crystal  space group  functional  unit-cell volume [Å³]  number of formula units Z
MgCdSn₂Si₄O₁₂  No. 5  DFT-r2SCAN  492.9  2
CoNi₄  No. 12  vdW-DF2  117.2  2